DFT results

EAM (force field) run on cubic Ag [Fm-3m] finished: unit cell volume (4 atoms) = 68.41 Å³
r2SCAN meta-GGA run on orthorhombic La2 Pt1 Si3 [Imm2] finished: cell volume V = 262.2 Å³, number of formula units Z = 2
PET-OMAD-S (machine-learned potential) run on TaNbC2 [P-6m2] finished: cell volume = 51.71 Å³, number of formula units Z = 1
GGA-PBEsol run on monoclinic Al1 B1 In2 N4 [Cm] finished: volume of the conventional unit cell (Z = 2) = 182.9 Å³, volume per atom = 11.43 Å³
r²SCAN+U+rVV10 run on monoclinic Al2 Cl2 I6 Mn1 [C2/m] finished: cell volume = 803.4 Å³, number of formula units Z = 2, volume per atom = 36.52 Å³
SevenNet-0 (machine-learned potential) run on monoclinic Cu1 In1 O8 W2 [P2] finished: conventional cell volume = 146.7 Å³, number of formula units Z = 1, volume per atom = 12.22 Å³
AM05 run on monoclinic Al1 Ga3 N6 Y2 [Cm] finished: unit cell volume = 312.3 Å³, number of formula units Z = 2
GFN1-xTB (tight binding) run on trigonal C2 Ge2 Pb1 Si3 [P3m1] finished: volume of the conventional unit cell (Z = 1) = 138.7 Å³
MACE-MPA-0 (machine-learned potential) run on tetragonal Ga1 Mg2 O4 [I4/mmm] finished: unit cell volume = 156.6 Å³, number of atoms in the cell = 14
GGA-PBEsol run on orthorhombic Ag2 Au6 Ca1 Sr3 [F222] finished: volume of the unit cell = 1151 Å³, number of formula units Z = 4, volume per atom = 23.98 Å³
MACE-MPA-0 (machine-learned potential) run on half-Heusler IrMnSb [F-43m] finished: unit cell volume = 228.3 Å³, number of atoms in the cell = 12, volume per atom = 19.02 Å³
GGA-PBEsol run on cubic Hg1 Y1 [Pm-3m] finished: cell volume V (2 atoms) = 49.25 Å³, volume per atom = 24.63 Å³
r2SCAN meta-GGA run on orthorhombic Al1 Cu2 Pt3 [Cmmm] finished: unit cell volume = 327.7 Å³, number of atoms in the cell = 24, volume per atom = 13.65 Å³
r²SCAN+SOC run on cubic Laves phase Be2Ta finished: volume of the unit cell = 275.1 Å³, number of atoms in the cell = 24, volume per atom = 11.46 Å³
PET-OMAD-S (machine-learned potential) run on tetragonal Mo1 N4 Ti1 Zr2 [I-4m2] finished: cell volume (16 atoms) = 171.1 Å³
r2SCAN meta-GGA run on Zr2Fe2Al [Immm] finished: cell volume (10 atoms) = 161.1 Å³
GGA-PBEsol run on rhombohedral Mg3 O12 Si2 Sn2 Zn1 [R3] finished: cell volume V (hexagonal axes) = 604.7 Å³, number of formula units Z = 3, volume per atom = 10.08 Å³
r2SCAN meta-GGA run on orthorhombic Tl1 Zr5 [Cmmm] finished: volume of the unit cell (Z = 2) = 274.4 Å³
r2SCAN meta-GGA run on cubic C1 Ru3 Th1 [Pm-3m] finished: volume of the unit cell (Z = 1) = 74.60 Å³
rVV10 run on rhombohedral Sn2 Te3 [R-3m] finished: unit cell volume (hexagonal axes, 15 atoms) = 499.3 Å³
HSE06 hybrid DFT run on tetragonal In2 S1 Sn1 [I-42d] finished: unit cell volume = 495.6 Å³, number of atoms in the cell = 16, volume per atom = 30.98 Å³
r2SCAN meta-GGA run on orthorhombic In2 Ni1 Yb1 [Cmcm] finished: unit cell volume (Z = 4) = 331.5 Å³
r2SCAN meta-GGA run on cubic Pt7 Sn1 [Fm-3m] finished: cell volume (Z = 4) = 505.6 Å³
AM05 run on tetragonal As1 In3 Sb2 [I-4m2] finished: cell volume = 398.1 Å³, number of atoms in the cell = 12